Compound; Symmetry; Theory; Remark; Net moment per formula unit [μB]
Re1 S4 V1; Pbcm, orthorhombic; r2SCAN+rVV10; -; 0.00
Al3 C2 Zr5; Cmcm, orthorhombic; r²SCAN; -; 0.00
Ge1 O6 Sr2 Zr1; I4/m, tetragonal; SCAN; -; 0.00
As4 Mn1; C2/m, monoclinic; r²SCAN; -; 0.00
Ba1 Cl6 Cs4; R3̄c, rhombohedral; r2SCAN+rVV10; -; 0.00
GdPtAl4Ge2; C2/m; GGA-PBEsol; another spin order may be lower; 7.00
VRu2B; P-1; r²SCAN; -; 0.00
Ba2 K1 O5 V1; I4/mcm, tetragonal; r²SCAN; -; 0.00
Ba1 Co4 O7 Tc1; F4̄3m, cubic; r2SCAN+U; -; 0.00
As2 Ba2 Zn1; Ibam, orthorhombic; HSE; -; 0.00
Sr2CuIO6; I4/m; r²SCAN; -; 0.1
Al1 Cl6 V1; R3̄, rhombohedral; PBEsol+SOC; another spin order may be lower; 2.0
Mn4FeNi5; C2/m; HSE; another spin order may be lower; 24.14
Al1 Na1 O4 Th1; I4mm, tetragonal; r²SCAN; -; 0.00
Ho1 Pt1 Sn1; P6̄2m, hexagonal; r²SCAN; 4f moments left out; 0.00
aluminum antimonate; Cmmm, orthorhombic; r2SCAN+rVV10; -; 0.00
Mn2RuGaN; P4/mmm; DFT-LDA; another spin order may be lower; 2.31
AgLaOS; P4/nmm; r2SCAN+rVV10; -; 0.00
Ca1 Mn1 Ni2 O6; C2, monoclinic; r²SCAN; -; 0.00
Na1 Nb6 Se8; P3̄, trigonal; r2SCAN+rVV10; -; 0.00
SnSb; F-43m; r2SCAN+rVV10; -; 0.00
Ba3 Hf1 O5; P3₁21, trigonal; HSE; -; 0.00
Ge2 Mn2 U1; I4/mmm, tetragonal; r²SCAN; -; 0.00
CoNi2Cu2; R-3m; r²SCAN; the magnetic order is undecided; 0.00
Ca9 I8 O16 Si4 Sn3; P1, triclinic; r2SCAN+rVV10; -; 0.00
Au2 P3; C2/m, monoclinic; r2SCAN+rVV10; -; 0.00
Mg2 S3 Zn1; Cc, monoclinic; HSE; -; 0.00
Mg1 S2 Zn1; P4̄m2, tetragonal; r²SCAN; -; 0.00
Ag12GaAl11Se12S12; P1; r2SCANh; -; 0.00
Ga1 In3 Nb4 Pt4; I4̄2m, tetragonal; r2SCAN+rVV10; -; 0.00
potassium triniobate; Pmmn, orthorhombic; HSE; -; 0.00
P2 V3; Pnma, orthorhombic; r²SCAN; -; 0.00